crystal & space group & system & method & remark & result \\
\hline
Ti5Ir6Al & Immm & - & r2SCAN+rVV10 & - & energy of formation -0.99 eV per atom \\
Nb2O5(111) with a Mo(110) overlayer & - & - & r2SCAN+rVV10 & this method failed a lab check: a work of adhesion's change between two substrates & work of separation 1.96 J/m²; work of adhesion (at most twice the metal's surface energy) 1.96 J/m²; contact angle 115 degrees \\
Ni4Pd5 & Immm, #71 & under uniaxial strain of -1% in the [100] direction & MEAM (force field) & - & volume 13.2 Å³ per atom \\
PdNaKTe2 & Cmc2_1, #36 & - & r2SCAN+rVV10 & - & energy of formation -0.85 eV per atom \\
AlFePt2 & P4/mmm, #123 & - & r²SCAN & - & density 13.95 g/cm³; energy above competing phases 24 meV/atom; cohesive energy 5.60 eV/atom; states at Fermi level 0.34 per eV per atom \\
V2CuTe4 & Pm, #6 & - & r²SCAN & - & net moment 0.52 μB per atom \\
ZrCrAl6 & P4/mmm & - & r²SCAN & - & interband ε2 (0.5 eV) 28; interband ε2 (0.75 eV) 29; interband ε2 (1 eV) 25; interband ε2 (1.25 eV) 24; interband ε2 (1.5 eV) 21; interband ε2 (2 eV) 23 \\
NiPdAu2Sb8 & I4/mmm & - & HSE & - & calculated band gap 0.00 eV \\
BeZnTe2 & Cm & In substituting for Zn (site 2 of 2), 1 in 8 & TASK & - & calculated widest gap near the Fermi level 1.637 eV; calculated gap between filled and empty levels 0.310 eV \\
MoNb & Cmmm, #65 & - & r²SCAN & - & states at the Fermi level 0.59 per eV per atom \\
LuHCl2 & P6_3/mmc, #194 & - & r2SCAN+rVV10 & - & hole mass (in the ab plane) 1.6 m_e; hole mass (along c) 0.95 m_e \\
Pt2BiO6 & P-31m, #162 & - & r²SCAN & - & quadrupole coupling size (O) 8.88 MHz; highest NQR line (O) 2.66 MHz \\
VSrNaO4 & Cmcm, #63 & - & HSE & - & calculated least direct gap 5.29 eV \\
GaTeCl & Pnnm, #58 & Cr dopant on a Ga site & DD-RSH-CAM & - & transition level above valence band (0/-1) 1.32 eV; transition level below conduction band (0/-1) 2.28 eV; transition level above valence band (-1/-3) 3.45 eV \\
Mg2CdZn2Te5 & R3m & - & vdW-DF-cx & - & mean electron mass 0.10 electron masses \\
Sr8PtAgAu2 & P2/m & - & r²SCAN & - & states at Fermi level with spin-orbit coupling 0.51 per eV per atom \\
AlN(11-20) grown on K3AuO(110) & - & - & r2SCAN+rVV10 with HSE06 band edges & - & valence offset (film less substrate) -3.20 eV; conduction offset (film less substrate) 1.04 eV \\
In3Tl2NaBr6 & C2/m, #12 & - & r2SCAN+rVV10 & - & energy above hull 53 meV/atom; cohesive energy 2.83 eV/atom; density 5.20 g/cm³; formation energy with spin-orbit coupling -0.903 eV/atom \\
AuSr3LiO6 & R-3c, #167 & - & r²SCAN & - & energy above hull 0.0 meV/atom; cohesive energy 4.59 eV/atom; density 6.19 g/cm³; formation energy with spin-orbit coupling -2.121 eV/atom \\
PaCu2Li2Te4 & C2/m, #12 & - & r2SCAN+rVV10 & - & energy above hull 50 meV/atom; cohesive energy 3.89 eV/atom; density 6.42 g/cm³; formation energy with spin-orbit coupling -0.734 eV/atom \\
CaNiGe2 & Cmcm & - & r²SCAN & - & resistivity times mean free path along worst axis 20.8 ×10⁻¹⁶ Ω m² \\
LiNaRb2Se2 & Ibam, #72 & - & r2SCAN+rVV10 & - & mean Bader charge (Rb) 0.76 e; mean Bader charge (Na) 0.81 e; mean Bader charge (Li) 0.88 e; mean Bader charge (Se) -1.61 e \\
Sc4PdGa & Cm & - & r²SCAN & - & electrons per atom (filled shells, Sc 3d) 1.8; band centre from the Fermi level (filled shells, Sc 3d) -1.28 eV; electrons per atom (filled shells, Pd 4d) 9.2; band centre from the Fermi level (filled shells, Pd 4d) -3.74 eV; electrons per atom (filled shells, Ga 4s) 1.3; band centre from the Fermi level (filled shells, Ga 4s) -6.35 eV \\
delafossite copper(I) aluminate & R-3m, #166 & biaxially strained by +0.5% in the (10-10) plane & r²SCAN & - & energy relative to the unstrained cell 0.678 meV/atom; mean in-plane stress, positive in tension 2.503 GPa \\
Rb2Hf6O13 & C2/m & - & r²SCAN & - & cohesive energy with spin-orbit coupling 7.04 eV/atom \\
BaS3 & P21212 & - & r2SCAN+rVV10 & - & mean Bader basin volume (Ba) 26.5 Å³; mean Bader basin volume (S) 26.5 Å³ \\
VZr3CN3 & P4/mmm, #123 & cell parameters taken from Zr3HfCN3 & MS-PBEl & - & net moment 0.26 μB per atom \\
TlKS5 & Cm, #8 & - & r²SCAN & - & density 3.419 g/cm³; mean distance to the nearest neighbour 2.361 Å; lattice constant a 10.61 Å; lattice constant b 8.720 Å; lattice constant c 4.387 Å; β of the conventional cell 104.9 ° \\
TaNb2C2 & R-3m & (11-20) surface, 9.4 Å film & HSEsol+SOC & - & density of states within about 0.2 eV of the Fermi level 0.464 states/eV per atom \\
L12 Pt3Ti & - & at a pressure of 8 GPa & HSE & - & lowest optical phonon at the zone centre (negative if imaginary) 110.5 cm⁻¹ \\
film of Al(111) on MgSiAs2(100), fit 4 & - & - & r2SCAN+rVV10 & this method failed a lab check: work of separation & work of separation 1.14 J/m² \\
ordered Hf0.5Zr0.5P & P6_3mc, #186 & - & r²SCAN & - & nearest neighbours (Hf–P) 2.56 Å; nearest neighbours (Zr–P) 2.59 Å \\